| compound | symmetry | theory | result |
|---|---|---|---|
| IrRbNaKH₆ | F4̄3m | DFT-LDA | lowest q = 0 optical phonon frequency ν_opt (minus sign if imaginary) -310.8 cm^-1; direction-averaged optical dielectric constant 3.732; mean long-wavelength refractive index 1.932; birefringence (ne − no) 0.000 |
| C₁₀H₁₀Fe₂O₆Se₂Sn | P1̄ | r²SCAN+rVV10 | 1s orbital population per H atom (occupied states) 0.7; H 1s-band center vs. VBM (occupied states) -5.56 eV; 2p orbital population per C atom (occupied states) 2.7; C 2p-band center vs. VBM (occupied states) -4.79 eV; 2p orbital population per O atom (occupied states) 4.4; O 2p-band center vs. VBM (occupied states) -6.26 eV |
| Re₄S₂Te₃Se₃ | Pm | rVV10 | lowest q = 0 optical phonon frequency ν_opt (minus sign if imaginary) 16.65 cm^-1 |
| In₂NiSe₄ | P1 | r²SCAN+rVV10 | splitting between the top valence band and the next same-spin band 0.32 eV |